DFT results

Compound	Symmetry	Method	Result
wurtzite BN	-	DFT (LDA)	unit cell volume (Z = 2) 22.99 Å³; volume per atom 5.747 Å³
monoclinic LaY3Ge2I4	Pm, no. 6	PBE+D3(BJ)	unit cell volume 328.9 Å³; number of formula units Z 1
AuNiS2	P63/mmc	PET-OMat-S (machine-learned potential)	unit cell volume (Z = 2) 142.0 Å³
Zr3N4	C2/m	DFT-r2SCAN	unit cell volume 190.3 Å³; number of formula units Z 2